WNi4 in I4/m by r²SCAN → isochoric heat capacity (50 K) 20.5 J/(mol K), isochoric heat capacity (100 K) 67.0 J/(mol K), isochoric heat capacity (200 K) 105.0 J/(mol K), isochoric heat capacity (298 K) 115.0 J/(mol K), isochoric heat capacity (600 K) 122.0 J/(mol K), isochoric heat capacity (1000 K) 124.0 J/(mol K) [measured: heat capacity 29 cal/(mol K) (298 K)]